Computed values

SevenNet-l3i5 (machine-learned potential) run on NiCrBaAs₂ in I4̄m2, at 8 GPa (remark: doubtful: it relaxed to a cell whose proportions differ from the given one's by over 8%) finished: lowest optical phonon at the zone centre (negative if imaginary) = 90.30 cm⁻¹
DFT-PBEsol run on AlRhF₆ in R3̄ finished: lowest optical phonon at the zone centre (negative if imaginary) = 158.2 cm⁻¹
DFT-PBEsol run on OsNbP in F4̄3m finished: lowest optical phonon at the zone centre (negative if imaginary) = 234.0 cm⁻¹
DFT-PBEsol run on CuHf₂ZrN in P4/mmm finished: lowest optical phonon at the zone centre (negative if imaginary) = 86.24 cm⁻¹
PET-MAD-S 1.6 (machine-learned potential) run on zhangpeishanite (BaFCl), shear strain of +3.6% between the [001] and [110] directions finished: lowest optical phonon at the zone centre (negative if imaginary) = 80.45 cm⁻¹
PET-OMat-S (machine-learned potential) run on ordered CaPd₂As₁.₅Sb₀.₅ in P4̄m2 finished: lowest optical phonon at the zone centre (negative if imaginary) = 42.68 cm⁻¹
DFT-HSE06 run on GaInFeMn in Pmmm, under biaxial strain of -3% in the (010) plane, other dimensions fixed finished: lowest optical phonon at the zone centre (negative if imaginary) = 101.8 cm⁻¹
PET-OMat-S (machine-learned potential) run on NiMo₃V₄ in P4/mmm finished: lowest optical phonon at the zone centre (negative if imaginary) = 61.40 cm⁻¹
DFT-PBEsol run on AuCaSrSb in F4̄3m finished: lowest optical phonon at the zone centre (negative if imaginary) = 45.22 cm⁻¹
PET-OMat-S (machine-learned potential) run on RhLiSe₂ in P3̄m1 finished: lowest optical phonon at the zone centre (negative if imaginary) = 171.6 cm⁻¹, mean lattice thermal conductivity at 300 K = 6.807 W/(m K), lattice thermal conductivity across the c axis at 300 K = 9.487 W/(m K), lattice thermal conductivity along the c axis at 300 K = 1.448 W/(m K), mean lattice thermal conductivity at 300 K with a single isotope of each element = 7.013 W/(m K)
DFT-r2SCAN run on AlWNbTi in P4mm, at 7.5 GPa finished: lowest optical phonon at the zone centre (negative if imaginary) = 163.7 cm⁻¹
MACE-MPA-0 (machine-learned potential) run on CuGa3As2Se2 in P-4m2 finished: lowest optical phonon at the zone centre (negative if imaginary) = 54.45 cm⁻¹